r2SCAN+U predicts that triclinic CoO14S2Te2Y2 in P-1 has a field gradient Vzz (Te) of -49.1 ×10²¹ V/m², a field gradient's asymmetry (Te) of 0.12, a field gradient Vzz (S) of 1.80 ×10²¹ V/m², a field gradient's asymmetry (S) of 0.66, a quadrupole coupling size (S) of 3.02 MHz and a highest NQR line (S) of 1.62 MHz.
DFT-r2SCAN predicts that orthorhombic Cd3Ga5Mg in Fmm2 (+2.4% [100]/[001] shear strain) has a density of states within about 0.2 eV of the Fermi level of 0.346 states/eV per atom, an energy relative to the unstrained cell of 0.331 meV/atom and a shear stress of 0.281 GPa.
DFT-r2SCAN predicts that the (102) surface plane of tetragonal Co2Ga4Mn in P4/mmm has a work function of 4.55 eV.
DFT-r2SCAN gives monoclinic CuSe4V2 in Pm a Curie temperature of 410 K, a mean field temperature of 729 K, a Curie Weiss temperature of 725 K and a magnon bandwidth of 441 meV.
PET-OMat-S (machine-learned potential) predicts that Hf2V3Fe in P63/mmc has an elastic constant C44 of 33.53 GPa, a Poisson's ratio (Hill average) of 0.386, a longitudinal speed of sound in a polycrystal of 4.473 km/s, a transverse speed of sound in a polycrystal of 1.929 km/s and an elastic Debye temperature of 259.3 K.
DFT-r2SCAN predicts that CoIr5 in P-62m has a plasma frequency of 3.76 eV, a rms Fermi velocity of 3.02 ×10⁵ m/s, a resistivity times mean free path of 11.3 ×10⁻¹⁶ Ω m², a lowest plasma frequency of 3.41 eV, a highest plasma frequency of 3.93 eV and a resistivity times mean free path along best axis of 10.5 ×10⁻¹⁶ Ω m².
r2SCAN+rVV10 predicts that monoclinic As3BaCs in C2/m has a hole mass (at 9° from [10−1]) of 1.7 m_e, a hole mass (along b) of 5.7 m_e and a hole mass (at 8° from [101]) of 6.6 m_e.
DFT-r2SCAN predicts that tetragonal AlInNa2Se4 in I-42m has a volume of 24.3 Å³ per atom.
DFT-r2SCAN predicts that the (10-13) surface plane of hexagonal GaNTiV in P63mc has a surface energy of 2.06 J/m².
DFT-r2SCAN predicts that the O interstitial (O_{i}) in orthorhombic CoGeTi in Pnma has a binding energy of one added O atom of 1.66 eV, a volume that one added O atom takes up of 7.0 Å³ and a change of the cell's net moment with one O atom added of 0.04 μB.
r2SCAN+rVV10 with HSE06 band edges predicts that In incorporated on the W sublattice (InW) in 2H-tungsten disulfide (remark: further charges may be stable) has a unpaired electrons (charge 0) of 1.
r2SCAN+rVV10 predicts that tetragonal Cu2GaTe4Zn in I-42m has a calculated band gap of 0.00 eV.
DD-r2SCANH gives La2S2Se in Immm a calculated band gap of 3.62 eV.
DFT-r2SCAN predicts that orthorhombic AuCa2 in Pnma has a states at Fermi level with spin-orbit coupling of 0.65 per eV per atom.
DFT-r2SCAN gives orthorhombic Al2IrY in Cmcm a resistivity times mean free path along worst axis of 18.1 ×10⁻¹⁶ Ω m².
r2SCAN+rVV10 predicts that CsBiMgBr6 in P312 has a mean electron effective mass of 1.60 electron masses.
DFT-r2SCAN gives hexagonal Ag2Mg3Y in P6/mmm a daylight through a 10 nm film of 31 %, a width of hyperbolic range of 0.00 eV and a mean interband ε2 from 800 to 2500 nm of 39.
DFT-r2SCAN predicts that tetragonal Au2MoPd9 in P4/mmm has a field gradient Vzz (Mo) of 1.28 ×10²¹ V/m², a field gradient's asymmetry (Mo) of 0.00, a quadrupole coupling size (Mo) of 0.678 MHz and a highest NQR line (Mo) of 0.204 MHz.
DFT-r2SCAN gives monoclinic CuLaMgS3 in P21/m a formation energy of -1.66 eV per atom.
DFT-r2SCAN predicts that tetragonal CuFe3Hf4 in P4/mmm has a wavelength (dip in reflectance) of 460 nm and a reflectance (dip in reflectance) of 45 %.
DFT-r2SCAN gives orthorhombic Nb15W in Cmmm a plasma frequency of 7.10 eV, a rms Fermi velocity of 5.17 ×10⁵ m/s, a resistivity times mean free path of 5.45 ×10⁻¹⁶ Ω m², a lowest plasma frequency of 6.49 eV, a highest plasma frequency of 8.04 eV and a resistivity times mean free path along best axis of 4.28 ×10⁻¹⁶ Ω m².
r2SCAN+rVV10 gives tetragonal C33H20 in I-4 an electron density of states mass of 6.1 m_e, an effective density of conduction states at 300 K of 3.8e+20 per cm³, a distance to the next conduction band of 0.18 eV, a hole mass of 5.1 m_e, a hole density of states mass of 15 m_e and an effective density of valence states at 300 K of 1.5e+21 per cm³.
PBEsol+DMFT predicts that trigonal BiO6Ru2 in P-31m ((0001)-plane biaxial strain: +3%, cell clamped out of plane) has a largest lasting moment of a d shell in the paramagnet of 1.583 μB, a largest instantaneous moment of a d shell of 2.121 μB and a mass enhancement of the quasiparticles of 3.333.
DFT-r2SCAN predicts that rhombohedral F6PdPt in R-3 has an elastic constant (C11) of 64.1 GPa, an elastic constant (C12) of 19.1 GPa, an elastic constant (C13) of 38.8 GPa, an elastic constant (C33) of 76.7 GPa, an elastic constant (C44) of 39.2 GPa and an elastic constant (C14) of -17.1 GPa.